Calculated properties

1. Bi$_{3}$LaTe$_{6}$ (P2$_{1}$/m, monoclinic), fluorine incorporated on the tellurium sublattice (F$_{\mathrm{Te}}$), site 2e at 0.97 0.25 0.11: r²SCAN+rVV10 with HSE06 band edges ε(+/-) − E$_{v}$ 0.81 eV, E$_{c}$ − ε(+/-) 0.32 eV
2. Rb3ErNb2O8 (P-3m1): r2SCAN energy separation ΔE to the next valence band 0.00 eV
3. Y$_{2}$C$_{3}$N$_{6}$ (R$\bar{3}$c, rhombohedral), at 300 K: r2SCAN 50% thermal conductivity accumulation frequency at 100 nm grain size 63 cm-1
4. AlNaSi (P4/nmm, tetragonal), +1% biaxial strain in the (001) plane: PBEsol density of states within about 0.2 eV of the Fermi energy 0.142 states/eV per atom, energy relative to the unstrained structure 1.063 meV per atom, mean in-plane stress (negative in compression) 1.048 GPa
5. PtLa$_{2}$CaO$_{6}$ (0 0 1) surface (P2$_{1}$/c, monoclinic), terminated by half a plane of La, with O beneath, from the bulk band edges: r2SCAN surface IP 3.43 eV
6. Al$_{3}$Fe$_{3}$Mn$_{2}$ (Immm, orthorhombic): r2SCAN net magnetic moment μ 0.00 μB per atom
7. Hg$_{3}$TeS$_{2}$ (Cc, monoclinic): GW (G₀W₀@HSE06) calculated band gap 0.16 eV
8. Al$_{2}$CaSr$_{5}$O$_{8}$F$_{2}$ (Fmm2, orthorhombic), magnesium incorporated on the aluminum sublattice (Mg$_{\mathrm{Al}}$): r²SCAN with HSE06 band edges (remark: further charges may be stable) ZPL energy for electron capture by the 0 charge state 4.57 eV, relaxation energy for electron capture in charge state 0 1.41 eV, average vibrational quantum for electron capture by a centre of charge 0 53 meV, S (Huang–Rhys, lower bound) for e⁻ capture at q = 0 26.5, classical energy barrier to non-radiative electron capture by the defect in charge state 0 1.77 eV, E$_{em}$ (radiative e⁻ capture, initial charge 0) 3.16 eV
9. BaSc$_{2}$Se$_{4}$O$_{12}$ (P$\bar{1}$, triclinic): r2SCAN elastic tensor component C$_{44}$ 26.6 GPa, elastic tensor component C$_{55}$ 21.5 GPa, elastic tensor component C$_{66}$ 27.3 GPa, elastic tensor component C$_{14}$ -2.0 GPa, elastic tensor component C$_{15}$ 0.1 GPa, elastic tensor component C$_{16}$ 4.7 GPa
10. Ga$_{6}$InZn$_{2}$ (P4/mmm, tetragonal): r2SCAN R at λ = 450 nm 91 %, R at λ = 550 nm 90 %, R at λ = 633 nm 90 %, R at λ = 650 nm 89 %
11. C$_{6}$H$_{20}$CuNiO$_{16}$ (P$\bar{1}$, triclinic): r²SCAN+U+rVV10 electron DOS effective mass 13 m₀, effective conduction band density of states (300 K) 1.2e+21 cm⁻³, energy of the next same-spin conduction band above the lowest conduction band 1.94 eV, energy separation to the opposite-spin conduction band minimum 2.53 eV, effective hole mass 22 m₀, valence band DOS mass 7.7 m₀
12. CdAg$_{2}$GeTeSe$_{3}$ (P1, triclinic): r²SCAN+rVV10 density 5.90 g/cm³, decomposition energy ΔE$_{d}$ (compound minus competing phases) 30 meV per atom, cohesive energy 3.09 eV per atom